{"formula": "TiZnBi", "sg": "I4/mmm", "xc": "DFT (r2SCAN)", "magnetisation μ_0M [T]": 0.055, "spin polarization of the density of states at the Fermi level [%]": -5}
{"formula": "Co3AsO8", "sg": "C2/m", "xc": "r2SCAN+U and HSE06", "electronic contribution to the dielectric constant": 6.09, "ionic contribution to the dielectric constant": 5.35, "RI": 2.47, "optical anisotropy Δn": 0.525, "electronic zero-frequency reflectivity R(0)": 0.179, "electronic polarizability α_e [Å³ per formula unit]": 18.6}
{"formula": "amorphous 73.4SiO2·19Y2O3·7.6B2O3", "xc": "DFT (r2SCAN)", "remark": "a learned potential made the glass", "total dielectric constant (electronic + ionic)": 7.802}
{"formula": "Zr3TiV2C6", "sg": "P3m1", "xc": "optPBE-vdW", "calculated energy gap [eV]": 0.00}
{"formula": "SrMg2Bi2", "sg": "P-3m1", "case": "vacancy on the bismuth sublattice (V_Bi)", "xc": "r2SCAN+rVV10 with HSE06 band edges", "donor level (1+/0) above E_v [eV]": 0.94, "donor level (1+/0) below E_c [eV]": 0.18}
{"formula": "hexagonal NbSe2(0001) deposited on hexagonal NbB2(10-11)", "xc": "r2SCAN+rVV10", "interfacial work of separation [J/m²]": 1.04, "shortest distance across the interface [Å]": 2.24, "contact potential difference Φ(NbSe2) − Φ(NbB2) [eV]": 1.38}
{"formula": "Zr2Rh3Cu4", "sg": "C2/m", "xc": "DFT (r2SCAN)", "real dielectric function ε_1(633 nm)": 9.6, "imaginary part of the dielectric constant at a wavelength of 633 nm": 22}
{"formula": "Bi3WO7", "sg": "C2", "xc": "r2SCAN+U", "calculated density [g cm⁻³]": 9.38, "signed distance to the hull of all other phases (positive above) [meV atom⁻¹]": 80}
{"formula": "NiCu2Au2", "sg": "C2/m", "xc": "DFT (r2SCAN)", "remark": "metallic, and in good metals electrons carry most of the heat", "bulk/shear modulus ratio": 4.48, "longitudinal wave velocity [km s⁻¹]": 3.96, "speed of sound (transverse waves) [km s⁻¹]": 1.64, "average acoustic velocity [km s⁻¹]": 1.86, "Debye temperature T_D [K]": 231, "minimum phonon thermal conductivity [W/mK]": 0.70}
{"formula": "NaLiPuO3", "sg": "P2_1/m", "xc": "DFT (r2SCAN)", "distance to the convex hull [meV atom⁻¹]": 82, "cohesive energy (E_coh) [eV atom⁻¹]": 5.01, "calculated density [g cm⁻³]": 6.73, "energy of formation including the spin-orbit interaction [eV atom⁻¹]": -2.630}
{"formula": "YPd4In2Ga", "sg": "R-3m", "xc": "DFT (r2SCAN)", "real dielectric function ε_1(633 nm)": -4.8, "imaginary part of the dielectric constant at a wavelength of 633 nm": 8.7}
{"formula": "SeO2", "sg": "P42/mbc", "case": "-1.2% uniaxial strain along [100]", "xc": "rev-vdW-DF2", "median energy of optical transitions [eV]": 6.198, "strain energy [meV atom⁻¹]": 0.212, "axial stress under uniaxial loading (tensile positive) [GPa]": -0.234}
{"formula": "C20H24N2O6", "sg": "P-1", "xc": "r2SCAN+rVV10", "distance to the convex hull [meV atom⁻¹]": 149, "cohesive energy (E_coh) [eV atom⁻¹]": 4.87, "calculated density [g cm⁻³]": 1.46}
{"formula": "WMo6", "sg": "I4/mmm", "xc": "DFT (r2SCAN)", "remark": "metallic, and in good metals electrons carry most of the heat", "bulk/shear modulus ratio": 2.13, "longitudinal wave velocity [km s⁻¹]": 6.29, "speed of sound (transverse waves) [km s⁻¹]": 3.38, "average acoustic velocity [km s⁻¹]": 3.78, "Debye temperature T_D [K]": 449, "minimum phonon thermal conductivity [W/mK]": 1.2}
{"formula": "BaB2S4", "sg": "Cc", "xc": "DFT (r2SCAN)", "calculated E_g (direct) [eV]": 3.13}
{"formula": "Sc2Ag3Sb3", "sg": "Amm2", "xc": "r2SCAN+rVV10", "calculated density [g cm⁻³]": 7.15, "signed distance to the hull of all other phases (positive above) [meV atom⁻¹]": 22, "cohesive energy (E_coh) [eV atom⁻¹]": 3.83, "total density of states (TDOS) at E_F [per eV per atom]": 0.23}